{"compound": "monoclinic Ca2Bi2O2S3", "space_group": "C2/m, monoclinic", "method": "r²SCAN", "K_0 [GPa]": 51}